When rhombohedral magnesium dibromide (R-3m) is calculated with r²SCAN + SOC, the valence spin splitting is 0.00 meV, the valence spin splitting coefficient α is 0.00 eV Å, the conduction spin splitting is 0.00 meV and the conduction spin splitting coefficient α is 0.00 eV Å.
We ran Boltzmann equation in PET-MAD, on a structure that the potential relaxed and DFT didn't on monoclinic Cs2BaSnTe4 (P2_1/c) (temperature: 300) and found that its mean lattice thermal conductivity at 300 K by the Boltzmann equation in a learned potential is 0.27 W/(m K), its lattice thermal conductivity in its best direction at 300 K by the Boltzmann equation in a learned potential is 0.28 W/(m K), its lattice thermal conductivity in its worst direction at 300 K by the Boltzmann equation in a learned potential is 0.26 W/(m K), its ratio of the best direction's lattice thermal conductivity to the worst's at 300 K by the Boltzmann equation in a learned potential is 1.06, its mean lattice thermal conductivity with one isotope of each element at 300 K by the Boltzmann equation in a learned potential is 0.27 W/(m K) and its mean width of the phonons, as a share of their frequency, at 300 K by the Boltzmann equation in a learned potential is 4.03 %.
We ran PBEsol+DMFT on hexagonal CrPb2 (P6_222) and found that its largest lasting moment of a d shell in the paramagnet is 4.625 μB and its largest instantaneous moment of a d shell is 4.670 μB.
When orthorhombic Sc3Ni3Zn (Cmcm) is calculated with r2SCAN meta-GGA, the resistivity times mean free path along worst axis is 32.0 ×10⁻¹⁶ Ω m².
When Y3TaO7 (C2221) is calculated with a fit to the RPA's screening (on r²SCAN's bands), the inverse range of the screening is 1.42 Å⁻¹.
We ran r2SCAN meta-GGA on tetragonal CaY2Ga2 (P4/mbm) and found that its field gradient Vzz (Y) is 5.85 ×10²¹ V/m².
We ran r2SCAN meta-GGA on orthorhombic Ag3SF2 (Immm) and found that its volume is 16 Å³ per atom.
We ran r²SCAN+U on orthorhombic LaCrGeO5 (Pbam) and found that its hole mass (along a) is 3.5 m_e and its hole mass (along b) is 4.0 m_e.
When monoclinic CeAu2Cl6 (C2/c) is calculated with r²SCAN+rVV10, the computed band gap with spin-orbit coupling is 0.00 eV.
We ran r²SCAN+rVV10 on orthorhombic KZnAuSe2 (Cmme) and found that its electrons per atom (filled shells, K 3p) is 6.0, its band centre from the valence band top (filled shells, K 3p) is -14.72 eV, its electrons per atom (filled shells, Zn 3d) is 10, its band centre from the valence band top (filled shells, Zn 3d) is -7.13 eV, its electrons per atom (filled shells, Au 5d) is 9.6 and its band centre from the valence band top (filled shells, Au 5d) is -3.64 eV.
We ran DFT-LDA on Zr2PdSi2 (Immm) and found that its density of states within about 0.2 eV of the Fermi level is 0.621 states/eV per atom.
When MgNi2-type ThMg2 is calculated with r2SCAN meta-GGA, the interband ε2 (3 eV) is 6.0 and the interband ε2 (5 eV) is 4.1.
We ran HSE06 + SOC on monoclinic Ca2GaGeP (P2_1/m) and found that its undoped conductivity over relaxation time (300 K) is 0.0046 ×10¹⁸ per Ω m s, its undoped conductivity over relaxation time (600 K) is 0.33 ×10¹⁸ per Ω m s and its undoped conductivity over relaxation time (900 K) is 1.6 ×10¹⁸ per Ω m s.
When a LaZn (100)/CdSnP2 (100) stack is calculated with r²SCAN+rVV10 (remark: this method failed a lab check: work of separation), the work of separation is 2.36 J/m².
When tetragonal Ti2TaNi2Al5 (P4/mbm) is calculated with r2SCAN meta-GGA, the resistivity times mean free path along worst axis is 19.0 ×10⁻¹⁶ Ω m².
When BiAsO4 (Cmcm) is calculated with r2SCAN meta-GGA, the computed band gap is 4.0 eV.
When Na(H3PO4)(HSO4) (P21) is calculated with r²SCAN+rVV10 (remark: without LO-TO splitting), the top optical phonon is 3151 cm⁻¹.
When rhombohedral Cs2TlCl3 (R-3c) is calculated with HSE06 hybrid DFT, the computed least direct gap is 4.61 eV, the computed band gap with spin-orbit coupling is 3.94 eV and the computed least direct gap with spin-orbit coupling is 3.94 eV.
We ran DFT (PBEsol) on orthorhombic Pb3Sn2Se5 (Immm) and found that its lowest optical phonon at the zone centre (negative if imaginary) is 18.13 cm⁻¹.
We ran r²SCAN+rVV10 on orthorhombic BaIn2Te2S2 (Cccm) (at 600 kelvin) and found that its median speed (heat carriers along the best direction) is 1.4 km/s and its median lifetime (heat carriers along the best direction) is 5.2 ps.
When tetragonal Nb2RuPt (P4/mmm) is calculated with r2SCAN meta-GGA, the elastic constant (C11) is 307 GPa, the elastic constant (C12) is 227 GPa, the elastic constant (C13) is 191 GPa, the elastic constant (C33) is 403 GPa, the elastic constant (C44) is 124 GPa and the elastic constant (C66) is 128 GPa.
We ran r2SCAN meta-GGA on orthorhombic nickel monosilicide (Pmmn) ([100], [001] shear strain component = +2.4%) and found that its mean distance to the nearest neighbour is 2.333 Å, its shortest distance from Ni to its first shell of neighbours is 2.333 Å and its longest distance from Ni to its first shell of neighbours is 2.678 Å.
We ran r2SCAN meta-GGA on AlTiTaO6 (P42nm) and found that its distance to the next valence band is 0.31 eV.
When a LiBr (100)/Bi2OS2 (001) stack is calculated with r²SCAN+rVV10, the work of separation is 0.535 J/m², the shortest distance across is 2.70 Å and the interface dipole is 0.403 eV.
When orthorhombic Ba3Pd2Ga9 (Immm) is calculated with r2SCAN meta-GGA, the mean Bader charge (Ba) is 1.19 e, the mean Bader charge (Pd) is -0.79 e and the mean Bader charge (Ga) is -0.22 e.
We ran r²SCAN+rVV10 on trigonal MgZrCl6 (P-31c) (at 300 kelvin) and found that its median speed (heat carriers along the worst direction) is 1.4 km/s and its median lifetime (heat carriers along the worst direction) is 9.5 ps.
When p-type conduction in tetragonal Zn4BeS5 (I-4m2) is calculated with HSE06 + SOC, the highest power factor over relaxation time (300 K) is 9.4 ×10¹⁰ W/(m K² s), the highest power factor over relaxation time (600 K) is 23 ×10¹⁰ W/(m K² s) and the highest power factor over relaxation time (900 K) is 45 ×10¹⁰ W/(m K² s).
We ran r2SCAN meta-GGA on cubic TiMoZn4 (F-43m) and found that its electrons per atom (filled shells, Ti 3d) is 3.2, its band centre from the Fermi level (filled shells, Ti 3d) is -1.05 eV, its electrons per atom (filled shells, Mo 4d) is 5.9, its band centre from the Fermi level (filled shells, Mo 4d) is -1.34 eV, its electrons per atom (filled shells, Zn 3d) is 9.9 and its band centre from the Fermi level (filled shells, Zn 3d) is -7.43 eV.
We ran r2SCAN meta-GGA on tetragonal Pd2NbIn (P4/mmm) and found that its nearest neighbours (Pd–Nb) is 2.83 Å and its nearest neighbours (Pd–In) is 2.85 Å.
We ran r²SCAN + SOC on n-type carriers in orthorhombic Ca2MgSb2 (Cmc2_1) (remark: The undoped crystal's own electrons and holes change the coefficient by 10 μV/K or more up to 10¹⁸ per cm³ at 900 K, and the second set's often at heavier doping and lower temperature too. Those values hang on the gap, and on giving electrons and holes the same relaxation time. r2SCAN usually makes a gap too narrow. HSE06 gives these bands a gap of 0.85 eV) and found that its highest power factor over relaxation time (300 K) is 4.0 ×10¹⁰ W/(m K² s) and its highest power factor over relaxation time (600 K) is 11 ×10¹⁰ W/(m K² s).
When triclinic CrV2O6 (P-1) is calculated with r²SCAN+U, the elastic constant (C45) is -11.5 GPa, the elastic constant (C46) is -5.2 GPa and the elastic constant (C56) is -3.4 GPa.
When monoclinic LaSbS3 (P2_1/c) is calculated with r²SCAN+rVV10, the electron mass (along b) is 0.81 m_e, the electron mass (at 18° from the normal to the bc plane) is 1.1 m_e and the electron mass (at 18° from c) is 3.1 m_e.